compound; symmetry; case; method; remark; result
amorphous Ge34Te37Se29; -; -; r2SCAN+rVV10; a learned potential made the glass; "specific heat capacity in the harmonic approximation at 500 K 0.259 J/g·K; specific heat capacity in the harmonic approximation at 600 K 0.260 J/g·K"
AlS6Sr2U; P21/c; -; r2SCAN meta-GGA; -; "electric field gradient V_zz at Sr -2.62 ×10²¹ V/m²; quadrupole asymmetry parameter for strontium 0.29; Sr quadrupolar coupling constant C_Q (absolute value) 19.3 MHz; frequency of the uppermost Sr NQR line 3.20 MHz; electric field gradient V_zz at Al 0.47 ×10²¹ V/m²; quadrupole asymmetry parameter for aluminum 0.46"
half-Heusler LiAlSn; F-43m; -; r2SCAN + spin-orbit coupling; -; "spin-orbit split-off energy 0.50 eV; spin splitting of the valence band 0.00 meV; spin splitting Δ_CB 0.00 meV"
InGa2As3; Cc; Ga vacancy, site 4a at 0.5 0.25 -0.0, in the growth that favours it most; r2SCAN+rVV10 with HSE06 band edges; -; defect formation enthalpy with the Fermi energy at midgap 2.24 eV
Hf2MgRb2Se6; C2/m; -; r2SCAN+rVV10; -; "Hf–Se nearest-neighbor distance 2.67 Å; Mg–Se nearest-neighbor distance 2.74 Å; Rb–Se nearest-neighbor distance 3.37 Å"
Au2Ca5; C2/c; -; r2SCAN meta-GGA; -; "G-modulus 12.0 GPa; elastic modulus (E) 31.9 GPa; Poisson coefficient 0.33; ρ 4.45 g/cm3; bulk modulus under hydrostatic loading 30.9 GPa; universal elastic anisotropy index 1.2"
ThOS(001)/cubic PbTiO3(100) interface; -; -; r2SCAN+rVV10 with HSE06 band edges; -; "valence band offset of ThOS with respect to PbTiO3 -1.10 eV; conduction band offset of ThOS with respect to PbTiO3 -1.96 eV"
Co2CrPt3; Cmmm; -; r2SCAN meta-GGA; -; "partial DOS of Cr 3d states at E_F per eV and Cr atom 0.81; partial DOS of Co 3d states at E_F per eV and Co atom 0.49; partial DOS of Pt 5d states at E_F per eV and Pt atom 0.31"
ordered PbZr0.6Ti0.4O3; Cm; iron substitutional on titanium (FeTi); the study of a defect (r2SCAN, against HSE06's band edges); -; defect formation energy at mid-gap under the most favorable growth conditions -0.02 eV
Cs3Pb4Pd; Pmmn; -; r2SCAN meta-GGA; -; "Cs 5p electron count per atom (filled states) 6.0; occupied Cs 5p band center relative to the Fermi level -9.98 eV; Pd 4d electron count per atom (filled states) 9.4; occupied Pd 4d band center relative to the Fermi level -2.30 eV; Pb 6s electron count per atom (filled states) 1.7; occupied Pb 6s band center relative to the Fermi level -7.95 eV"
Al2BaIn2; P4/nmm; -; r2SCAN meta-GGA; -; "plasma frequency ω_p 3.76 eV; r.m.s. Fermi speed 8.33 ×10⁵ m/s; λ × ρ_0 31.0 ×10⁻¹⁶ Ω m²; lowest plasma frequency ω_p 1.84 eV; ħω_p (max) 4.42 eV; resistivity–mean free path product along the best axis 22.9 ×10⁻¹⁶ Ω m²"
LuVO3; Pnma; -; r2SCAN+U; -; energy of the lowest non-altermagnetic order relative to the lowest altermagnetic order -6.1 meV per magnetic atom